| Crystal | Symmetry | Method | Remark | Total magnetic moment per formula unit [Bohr magnetons] |
|---|---|---|---|---|
| γ-MnO(OH) | No. 14 | PBEsol | - | 0.00 |
| HfMoCo4Al2 | No. 123 | r²SCAN | - | 3.99 |
| KIrO2 | P63/mmc | r²SCAN | - | 0.00 |
| L10 MnPd | No. 123 | HSEsol | - | 0.00 |
| AsCl3 | No. 19 | r2SCAN+rVV10 | - | 0.00 |
| Lu2Tc3Ge | No. 194 | r²SCAN | - | 0.00 |
| ScMn6Sn4Ge2 | P6/mmm | r²SCAN | - | 0.00 |
| Ba3P2Te6 | No. 167 | r²SCAN | - | 0.00 |
| CuCdHgAs2O8 | P1 | r²SCAN | another spin order may be lower | 1.00 |
| KLa3O2N2 | Cm | r2SCAN+rVV10 | - | 0.00 |
| Ni5Al3 | Im-3m | r²SCAN | - | 0.00 |
| HfCrAuSi2 | No. 119 | r²SCAN | another spin order may be lower | 3.14 |
| Mn3Pt | Pm-3n | MS0 | not the ground state | 5.56 |
| K2NiF4 | I4/mmm | PBE | - | 0.00 |
| Mn3FeNi4 | No. 123 | TASK | another spin order may be lower | 17.78 |
| La10Os7Ir3Si10 | P21 | r²SCAN | - | 0.00 |